Computed values

When RuTeSe [P2_13] is calculated with r²SCAN+rVV10, the magnetic moment per formula unit is 0.00 μB.
We ran r²SCAN on HfRaO3 [Pm-3m] and found that its net moment is 0.00 μB/formula unit.
When In2ZnBa8 [C2/m] is calculated with r²SCAN, the total spin moment is 0.00 μB/formula unit.
When Mg2BaF6 [Fm-3m] is calculated with HSE06, the net moment per formula unit is 0.00 μB.
When Ti4Bi6FeO18 [Fmm2] is calculated with PBE+U (remark: other calculations of this phase find no net moment), the magnetic moment per formula unit is 4.00 μB.
We ran r²SCAN on W2InNaO8 [P2/c] and found that its magnetic moment is 0.00 μB per formula unit.
We ran r²SCAN on U3Na2F12 [P3] (remark: the magnetic order is undecided) and found that its magnetic moment per formula unit is 8.00 μB.
When Al2CO [I-42d] is calculated with r²SCAN, the magnetic moment is 0.00 μB per formula unit.